{"compound": "Ca₅As₄P₄", "space_group": "C2/m", "method": "GGA-PBEsol", "calculated band gap Eg [eV]": 0.8}
{"compound": "Ni₅PtSe₈", "space_group": "F4̄3m", "method": "HSE06 hybrid DFT", "magnitude of the largest Ni magnetic moment within atomic spheres [μB]": 1.17, "magnitude of the largest Pt magnetic moment within atomic spheres [μB]": 0.45, "magnitude of the largest Se magnetic moment within atomic spheres [μB]": 0.13}
{"compound": "PdIn₆Ga₂O₈", "space_group": "Fm3̄m", "method": "r2SCAN meta-GGA", "shear elastic modulus [GPa]": 58.3, "modulus of elasticity [GPa]": 153, "Poisson coefficient": 0.32, "volumetric mass density [g/cm3]": 7.04, "bulk modulus [GPa]": 139, "elastic anisotropy index Aᵁ": 0.57}
{"compound": "ScTa₂Ru₅B₂", "space_group": "Cmmm", "system": "99Ru Mössbauer effect", "method": "r2SCAN meta-GGA", "average isomer shift relative to Ru metal [mm/s]": -0.13}
{"compound": "Ca4(CN2)N2", "space_group": "Pnma", "system": "Er on Ca's site, site 4c at 0.14 0.25 0.76, in the growth that favours it most", "method": "r2SCAN with HSE06 band edges", "midgap formation energy [eV]": 0.29}
{"compound": "Rb2PtO2", "space_group": "I4/mmm", "method": "r2SCAN+SOC", "remark": "may be wrong, to judge by measurements", "magneto-crystalline anisotropy energy density K_MCA [MJ/m³]": -54.2, "anisotropy energy E_ani [meV per magnetic atom]": -41}
{"compound": "Th₂Pd₂In", "space_group": "P4/mbm", "method": "r2SCAN meta-GGA", "Fermi-level density of states g(EF) in the presence of SOC [per eV per atom]": 0.68}
{"compound": "Rb₅NbO₄F₂", "space_group": "Amm2", "method": "r2SCAN meta-GGA", "F 2p PDOS per atom integrated over occupied states": 5.9, "fluorine 2p band centre (filled states only, valence band top at zero) [eV]": -1.70}
{"compound": "chalcopyrite MgSiAs₂", "system": "interstitial As", "method": "r2SCAN with HSE06 band edges", "unpaired-spin count for q = +2": 1, "unpaired-spin count for q = +1": 0.00, "unpaired-spin count for q = 0": 1, "unpaired-spin count for q = -1": 0.00}
{"compound": "Ba2P2O7", "space_group": "Amm2", "method": "r2SCAN meta-GGA", "energy separation between the two highest valence bands [eV]": 0.06}
{"compound": "BaCuScS₃", "space_group": "Cmcm", "system": "substitutional Mg impurity at the Cu site, at the defect's most favorable μ limit", "method": "r2SCAN with HSE06 band edges", "energy of formation for net charge +1 with the electron chemical potential at the VBM [eV]": -0.52, "energy of formation for net charge 0 with the electron chemical potential at the VBM [eV]": 1.22}
{"compound": "K2SrHfTe4", "space_group": "P2/m", "method": "r2SCAN+rVV10", "Hf quadrupolar coupling magnitude [MHz]": 1133, "position of the highest-frequency peak in the hafnium NQR spectrum [MHz]": 242}
{"compound": "Ca₃Pt₈Au", "space_group": "R3m", "method": "r2SCAN meta-GGA", "average interband dielectric loss factor ε″ over the 800–2500 nm band": 42}
{"compound": "ZrNb₃Al₂C₂", "space_group": "P3m1", "method": "r2SCAN meta-GGA", "bulk elastic modulus [GPa]": 171}
{"compound": "PtNi3O6", "space_group": "R3", "system": "+3% biaxial strain in the (0001) plane, other dimensions held", "method": "MVS", "net spin moment [μB/atom]": 0.0}
{"compound": "CsLiTlBr₃", "space_group": "P2₁/m", "method": "r2SCAN+rVV10 shifted to the HSE06 gap", "long-wavelength refractive index": 1.77, "high-frequency dielectric constant ε∞": 3.13, "real part of the complex refractive index at 589 nm": 1.82, "long-wavelength Δn": 0.036, "birefringence at 589 nm": 0.042, "Abbe number (νd)": 24}